DFT results

With r2SCAN with HSE06 band edges, we obtain for a Cl-for-O substitution in monoclinic Sr₃W₂O₉ (C2/c, monoclinic) (site 8f at 0.16 0.01 0.41) (remark: further charges may be stable) a zero phonon line (hole capture at charge 0) of 3.47 eV, a relaxation energy (hole capture at charge 0) of 0.95 eV, a mean phonon energy (hole capture at charge 0) of 75 meV, a lower bound on the Huang Rhys factor (hole capture at charge 0) of 12.6, a classical barrier to nonradiative capture (hole capture at charge 0) of 1.67 eV and an emission peak if radiative (hole capture at charge 0) of 2.52 eV. With r2SCAN meta-GGA, we obtain for orthorhombic V₂FeB₂ (Immm, orthorhombic) an electrons per atom (filled shells, V 3d) of 3.9, a band centre from the Fermi level (filled shells, V 3d) of -2.30 eV, an electrons per atom (filled shells, Fe 3d) of 6.7, a band centre from the Fermi level (filled shells, Fe 3d) of -2.90 eV, an electrons per atom (filled shells, B 2p) of 2.7 and a band centre from the Fermi level (filled shells, B 2p) of -4.29 eV. With r2SCAN meta-GGA, we obtain for rhombohedral Sc₄Co₂CuGa (R3̄m, rhombohedral) a plasma frequency of 3.72 eV, a rms Fermi velocity of 4.44 ×10⁵ m/s, a resistivity times mean free path of 17.0 ×10⁻¹⁶ Ω m², a lowest plasma frequency of 3.42 eV, a highest plasma frequency of 3.86 eV and a resistivity times mean free path along best axis of 15.7 ×10⁻¹⁶ Ω m². Calculations on electrons in Ge5Te4S (Imm2) with r2SCAN+SOC (remark: The undoped crystal's own electrons and holes change the coefficient by 10 μV/K or more up to 10¹⁹ per cm³ at 600 K and up to 10²⁰ at 900 K, and the second set's often at heavier doping and lower temperature too. Those values, of which some even have their sign reversed, hang on the gap, and on giving electrons and holes the same relaxation time. r2SCAN usually makes a gap too narrow. HSE06 gives these bands a gap of 0.47 eV) yield a Seebeck coefficient at 300 K (doping 1e+18 per cm³) of -469 μV/K, a Seebeck coefficient at 300 K (doping 1e+19 per cm³) of -283 μV/K, a Seebeck coefficient at 300 K (doping 1e+20 per cm³) of -123 μV/K and a Seebeck coefficient at 300 K (doping 1e+21 per cm³) of -56 μV/K.